Computed values

Fe3Ge (Fm-3m), -1% biaxial strain in the (110) plane; PBEsol+DMFT; largest lasting moment of a d shell in the paramagnet: 2.332 μB; largest instantaneous moment of a d shell: 2.594 μB